We ran r²SCAN on monoclinic Mg<sub>4</sub>Pd<sub>2</sub>Au<sub>3</sub> (space group C2/m) and found that its convex hull distance ΔE<sub>hull</sub> is 26 meV atom⁻¹, its crystal binding energy relative to isolated atoms is 3.42 eV per atom, its density of states at the Fermi level is 0.25 per eV per atom, its band value of the electronic specific heat coefficient is 5.31 mJ/(mol K²), its density is 9.99 g cm⁻³ and its ΔH<sub>f</sub> (incl. SOC) is -0.614 eV per atom. We ran r²SCAN on hexagonal LaMgCo (space group P-62m) and found that its convex hull distance ΔE<sub>hull</sub> is 164 meV atom⁻¹, its crystal binding energy relative to isolated atoms is 3.39 eV per atom, its density of states at the Fermi level is 0.76 per eV per atom, its band value of the electronic specific heat coefficient is 5.34 mJ/(mol K²) and its density is 5.27 g cm⁻³. We ran r2SCAN+rVV10 on orthorhombic niobium(IV) telluride (NbTe2) (space group Fmm2) and found that its convex hull distance ΔE<sub>hull</sub> is 11 meV atom⁻¹, its crystal binding energy relative to isolated atoms is 4.46 eV per atom, its density of states at the Fermi level is 0.38 per eV per atom, its band value of the electronic specific heat coefficient is 2.73 mJ/(mol K²), its density is 6.86 g cm⁻³ and its ΔH<sub>f</sub> (incl. SOC) is -0.532 eV per atom. In the lab, NbTe2 (C2/m) shows a Sommerfeld coefficient of 3 mJ/(mol K²) and a density of 7.62 g/cm³. When orthorhombic Ta<sub>3</sub>Mo (space group Pmma) is calculated with r²SCAN, the convex hull distance ΔE<sub>hull</sub> is 17 meV atom⁻¹, the crystal binding energy relative to isolated atoms is 7.48 eV per atom, the density of states at the Fermi level is 0.86 per eV per atom, the band value of the electronic specific heat coefficient is 8.12 mJ/(mol K²), the density is 15.28 g cm⁻³ and the ΔH<sub>f</sub> (incl. SOC) is -0.112 eV per atom.